Computed values

formula  symmetry  functional  conventional cell volume [Å³]  number of formula units Z  volume per atom [Å³]
La2PtAg  #11  r2SCAN  215.3  2  26.91